When Ag5Au3S4 [P1, triclinic] is calculated with DFT (r2SCAN), the electron occupation of the 4d subshell per silver atom is 9.8, the normalized first moment of the occupied Ag 4d projected density of states about the VBM is -3.80 eV, the electron occupation of the 5d subshell per gold atom is 9.5, the normalized first moment of the occupied Au 5d projected density of states about the VBM is -3.82 eV, the electron occupation of the 3p subshell per sulfur atom is 4.8 and the normalized first moment of the occupied S 3p projected density of states about the VBM is -3.61 eV.
When LiSbO3 [Pnna] is calculated with DFT (r2SCAN), the electron occupation of the 5s subshell per antimony atom is 0.7, the normalized first moment of the occupied Sb 5s projected density of states about the VBM is -7.88 eV, the electron occupation of the 5p subshell per antimony atom is 1.1, the normalized first moment of the occupied Sb 5p projected density of states about the VBM is -4.42 eV, the electron occupation of the 2p subshell per oxygen atom is 5.1 and the normalized first moment of the occupied O 2p projected density of states about the VBM is -2.24 eV.
We ran DFT (r2SCAN) on V5CoIr4 [P4/mmm, tetragonal] and found that its electron occupation of the 3d subshell per vanadium atom is 3.9, its vanadium 3d band centre (filled states only, Fermi level at zero) is -2.22 eV, its electron occupation of the 3d subshell per cobalt atom is 7.7, its cobalt 3d band centre (filled states only, Fermi level at zero) is -2.71 eV, its electron occupation of the 5d subshell per iridium atom is 7.9 and its iridium 5d band centre (filled states only, Fermi level at zero) is -3.63 eV.
When GeBrF [P21/m, monoclinic] is calculated with r²SCAN+rVV10, the electron occupation of the 2p subshell per fluorine atom is 5.6 and the normalized first moment of the occupied F 2p projected density of states about the VBM is -5.07 eV.
We ran DFT (r2SCAN) on Ca3Ni4P4 [Immm, orthorhombic] and found that its electron occupation of the 3d subshell per nickel atom is 9.0, its nickel 3d band centre (filled states only, Fermi level at zero) is -2.09 eV, its electron occupation of the 3p subshell per phosphorus atom is 4.2 and its phosphorus 3p band centre (filled states only, Fermi level at zero) is -4.00 eV.
When Ba2BiFeO6 [Fm-3m] is calculated with r²SCAN+U, the electron occupation of the 5p subshell per barium atom is 5.9, the normalized first moment of the occupied Ba 5p projected density of states about the VBM is -10.90 eV, the electron occupation of the 6s subshell per bismuth atom is 1.0, the normalized first moment of the occupied Bi 6s projected density of states about the VBM is -9.55 eV, the electron occupation of the 6p subshell per bismuth atom is 1.1 and the normalized first moment of the occupied Bi 6p projected density of states about the VBM is -4.64 eV.
When RbTl2MoCl8 [P2/m] is calculated with r²SCAN+U+rVV10, the electron occupation of the 4p subshell per rubidium atom is 6.0, the normalized first moment of the occupied Rb 4p projected density of states about the VBM is -9.69 eV, the electron occupation of the 6s subshell per thallium atom is 1.6, the normalized first moment of the occupied Tl 6s projected density of states about the VBM is -4.23 eV, the electron occupation of the 6p subshell per thallium atom is 1.0 and the electron occupation of the 4d subshell per molybdenum atom is 4.5.
When YHfCo2 [P4/mmm, tetragonal] is calculated with DFT (r2SCAN), the electron occupation of the 4d subshell per yttrium atom is 2.3, the yttrium 4d band centre (filled states only, Fermi level at zero) is -1.94 eV, the electron occupation of the 5d subshell per hafnium atom is 3.1, the hafnium 5d band centre (filled states only, Fermi level at zero) is -2.35 eV, the electron occupation of the 3d subshell per cobalt atom is 7.8 and the cobalt 3d band centre (filled states only, Fermi level at zero) is -1.98 eV.